DFT results

formula	space group	functional	electronic permittivity by r2SCAN
As₂O₃	Pc, no. 7	r2SCAN meta-GGA	3.62